Formula, Space group, Case, Method, Remark, Result
monoclinic BeLi4I6, #9, -, r²SCAN+rVV10, -, main component Vzz of the EFG tensor at Be 0.022 ×10²¹ V/m²; ηQ(Be) 0.49; magnitude of the Be quadrupole coupling constant 0.028 MHz; max. NQR freq. (Be) 0.015 MHz
RbZnScCl6, P-31c, -, DFT-HSE06, -, calculated Eg^dir 5.34 eV; calculated band-gap energy (incl. SOC) 5.31 eV
InAl3N4, Cm, -, "PBEsol, with HSE06's band energies", -, "relative contribution of acoustic phonons to the resistivity for conduction electrons, to the nearest 5 per cent 30 %; momentum relaxation time τm of electrons 120 fs; best-axis electron mobility from a full-matrix-element calculation 840 cm²/(V s); magnitude of the Seebeck coefficient at an electron concentration of 10¹⁸ cm⁻³ in that model 290 μV K⁻¹; HSE06 electron DOS effective mass 0.27 m0; electron weighted mobility μw (mobility × DOS mass^(3/2)) 110 cm²/(V s)"
Mg2FeNi5B2, P4/mbm, -, DFT-r2SCAN, -, ⟨q_Bader⟩(Mg) 1.62 e; ⟨q_Bader⟩(Fe) 0.27 e; ⟨q_Bader⟩(Ni) -0.52 e; ⟨q_Bader⟩(B) -0.46 e
Pb2CuUS5, Cmc21, -, DFT-r2SCAN, -, conduction-band effective mass along c 6.7 m0; me* along a 11 m0
Sc5Ag3, P63/mcm, -, DFT-r2SCAN, -, lightness (L*) 76; colour parameter a* 5; b* value 3; CIELAB chroma C* 6
monoclinic Co2Hf3, #12, -, DFT-r2SCAN, -, magnetization 0.039 T; spin polarisation at the Fermi level 0.0 %
monoclinic Sn2Tl2S3, #15, "point defect Ga_Sn, 1/8 substitution", DFT (LDA), doubtful: it includes the strain energy of another functional's geometry, substitutional energy 0.77 eV
tetragonal SrCu2B2O6, #121, -, r²SCAN shifted to the HSE06 gap, -, direct absorption onset at α = 1 μm⁻¹ 3.88 eV; calculated offset of the absorption onset above the band gap 0.02 eV; direct absorption onset at α = 10 μm⁻¹ 4.07 eV; direct absorption coefficient at 589 nm 0.00 per μm; theoretical maximum power conversion efficiency of a 0.5 μm thick solar cell from direct absorption 0.1 %
LaGaTe2, P21/m, -, r²SCAN+rVV10, -, mean atomic volume 29.4 Å3/atom
monoclinic FeSrTeO6, #5, -, r²SCAN+U, -, Sr root mean square displacement (1D RMSD) at 298 K 0.092 angstrom; Fe root mean square displacement (1D RMSD) at 298 K 0.077 angstrom; Te root mean square displacement (1D RMSD) at 298 K 0.072 angstrom; O root mean square displacement (1D RMSD) at 298 K 0.094 angstrom
tetragonal ZnCoZr2, #123, "point defect In_Zn, 1/8 substitution", DFT-r2SCAN, -, substitutional energy 0.02 eV
orthorhombic Hf2BaF11, #72, -, DFT-r2SCAN, -, logarithmic volume derivative of the magnetic moment 0.07; bulk modulus of elasticity 46.0 GPa
orthorhombic NiCoSc4Mg4, #65, -, SevenNet-l3i5 (machine-learned potential), -, "polycrystalline shear modulus in the Voigt-Reuss-Hill approximation 19.72 GPa; aggregate Young's modulus Y (VRH) 52.95 GPa; highest Γ-point phonon frequency of the simulation cell 251.0 cm-1; Mg2Sc2Co–Mg2Sc2Ni mixing energy (I4/mmm endmembers as reference) -5.262 meV per atom; Poisson's ratio νH in the Hill approximation 0.342; speed of sound (longitudinal, polycrystalline) 5.021 km/s"
orthorhombic Fe14MoSi, #65, -, DFT-r2SCAN, -, DOS(EF) 0.60 per eV per atom
monoclinic Co2Ti6N, #14, -, DFT-r2SCAN, -, Ti 3d projected DOS at the Fermi level (states/eV per Ti atom) 0.79; Co 3d projected DOS at the Fermi level (states/eV per Co atom) 0.53; N 2p projected DOS at the Fermi level (states/eV per N atom) 0.044